VAlY2O6 (space group P21/c, no. 14) by HSE06 hybrid DFT → electronic permittivity 4.12, refractive index 2.03, birefringence 0.014, reflectance below the gap 0.116, electronic polarisability 13.1 Å³ per formula unit
Hf3FeAl3Si2 (space group P-62m) by r2SCAN meta-GGA → states at the Fermi level 0.55 per eV per atom
Fe6RuIr (space group P-3m1), 2 + 2 superlattice by SevenNet-0 (machine-learned potential) → formation energy -0.08 eV/atom
Al5RhRu4 (space group P4/mmm, no. 123) by r2SCAN meta-GGA → field gradient Vzz (Rh) -2.28 ×10²¹ V/m², field gradient's asymmetry (Rh) 0.00
Ba3Pb2B3O9Br (space group C2221, no. 20) by r2SCAN meta-GGA → r2SCAN gap without the coupling 3.70 eV
InAl2B2As5 (space group Cm), (010) surface, 5.6 Å film by BEEF-vdW → surface ionization energy 5.30 eV
Ba8AuP5 (space group I-4) by r2SCAN+rVV10 → bulk modulus 35 GPa
Au3Pd4YO12 (space group Im-3, no. 204) by r2SCAN meta-GGA → unscreened plasma energy of free electrons 3.38 eV, sunlight absorbed by an opaque piece 60 %, daylight through a 10 nm film 44 %, mean interband ε2 from 800 to 2500 nm 7.6
Mg6YLa (space group P-6m2, no. 187) by r2SCAN meta-GGA → absorption of a small sphere in water (400 to 700 nm) 23 μm²/μm³, absorption of a small sphere in water (700 to 1350 nm) 5.3 μm²/μm³
L21 GaVNi2 by r2SCAN meta-GGA → nearest neighbours (Ni–Ga) 2.49 Å, nearest neighbours (Ni–V) 2.49 Å
Zn3Au4AgLa2 (space group P-4m2, no. 115) by r2SCAN meta-GGA → states at Fermi level with spin-orbit coupling 0.56 per eV per atom
TiFe6Ga6 (space group Immm) by r2SCAN + SOC → spin magnetisation 0.90 T